Computed values

We ran r2SCAN with HSE06 band edges on Si on Ga's site in chalcopyrite GaAlAs2 (space group I-42d) (remark: further charges may be stable) and found that its emission width at 300 K (hole capture at charge -1) is 0.61 eV.

We ran r2SCAN with HSE06 band edges on As-site S (S_As) in BeAs2 (space group No. 15) (on the 8f position with (x, y, z) = (0.17, 0.06, 0.93)) and found that its emission width at 300 K (electron capture at charge +1) is 0.22 eV.

When S-site Br (Br_S) in PtP2S6 (space group No. 5) (direct coordinates 0.24 -0.0 0.76, Wyckoff symbol 4c) is calculated with r2SCAN+rVV10 with HSE06 band edges, the emission width at 300 K (hole capture at charge 0) is 0.31 eV.

When Ba-site K (K_Ba) in BaPdS2O8 (space group No. 12) is calculated with r2SCAN with HSE06 band edges (remark: further charges may be stable), the emission width at 300 K (electron capture at charge 0) is 0.61 eV.

We ran r2SCAN+rVV10 with HSE06 band edges on Cd-site Li (Li_Cd) in CdMg3Te4 (space group No. 215) (remark: further charges may be stable) and found that its emission width at 300 K (electron capture at charge 0) is 0.41 eV.

When Bi-site Sn (Sn_Bi) in Aurivillius-phase Nb2Bi2SrO9 (space group No. 36) is calculated with r2SCAN with HSE06 band edges, the emission width at 300 K (hole capture at charge -1) is 0.63 eV.

We ran r2SCAN with HSE06 band edges on O-site N (N_O) in beta-BeO and found that its emission width at 300 K (electron capture at charge 0) is 0.93 eV.

We ran r2SCAN with HSE06 band edges on As on Ge's site in MgGeAs2 (space group I-42d) and found that its emission width at 300 K (hole capture at charge 0) is 0.23 eV.